Computed values

Ga4ZnRh3Sr2 (P-4m2, No. 115) | r²SCAN | nearest neighbours (Rh–Ga) 2.51 Å | nearest neighbours (Zn–Ga) 2.54 Å | nearest neighbours (Sr–Ga) 3.30 Å
CdMg2Se3 (Cc, No. 9), XPS Cd 3d signal, reference: cadmium, in space group 194 | r²SCAN | binding energy from the valence band top 403.96 eV | binding energy shift -1.24 eV | initial state part of the shift -2.42 eV | screening part of the shift 1.18 eV
GeSiSe3 (C2/m), at 300 K | r2SCAN+rVV10 | frequency below which heat is carried in 100 nm grains (50%) 67 cm-1 | frequency below which heat is carried in 100 nm grains (90%) 139 cm-1
orthorhombic CaSnO3 (010)/CuAlS2 (101) stack | r2SCAN+rVV10 | work of separation 1.28 J/m² | shortest distance across 1.70 Å | interface dipole -1.43 eV